1. Cr2PbK2O8 (R-3m, no. 166): r2SCAN meta-GGA energy above hull 0.0 meV/atom, cohesive energy 4.62 eV/atom, density 4.40 g/cm³, formation energy with spin-orbit coupling -1.958 eV/atom
2. IrRh2Ti (P4/mmm, no. 123): r2SCAN meta-GGA volume 14 Å³ per atom